1. Ga2SbSe4 in P4/nnc: AMSET without the carriers' screening of phonons (r²SCAN's bands fitted to HSE06's, with spin-orbit coupling) POP share of the total electron scattering rate at 900 K (pure crystal) 95 %, AMSET n-type PF_best/PF_worst at 900 K and the optimal doping for the best axis 1.7, n-type PF_max at 900 K (AMSET, best axis) 6.2 μW/(cm K²), σ (AMSET, n_e = 10¹⁹ cm⁻³, T = 900 K) 2 S/cm, μ_e (n = 10¹⁹ cm⁻³, 900 K, AMSET) 1 cm2/V·s
2. beta-NaFeO2-type cadmium germanium nitride: AMSET without the carriers' screening of phonons (r²SCAN's bands fitted to HSE06's, with spin-orbit coupling) POP share of the total electron scattering rate at 900 K (pure crystal) 96 %, AMSET n-type PF_best/PF_worst at 900 K and the optimal doping for the best axis 1.1, n-type PF_max at 900 K (AMSET, best axis) 4.9 μW/(cm K²), σ (AMSET, n_e = 10¹⁹ cm⁻³, T = 900 K) 82 S/cm, μ_e (n = 10¹⁹ cm⁻³, 900 K, AMSET) 51 cm2/V·s
3. gold indium oxide (Au3InO6) in C2/m: AMSET without the carriers' screening of phonons (r²SCAN's bands fitted to HSE06's, with spin-orbit coupling) POP share of the total electron scattering rate at 900 K (pure crystal) 90 %, AMSET n-type PF_best/PF_worst at 900 K and the optimal doping for the best axis 29.4, n-type PF_max at 900 K (AMSET, best axis) 14.6 μW/(cm K²), σ (AMSET, n_e = 10¹⁹ cm⁻³, T = 900 K) 7 S/cm, μ_e (n = 10¹⁹ cm⁻³, 900 K, AMSET) 5 cm2/V·s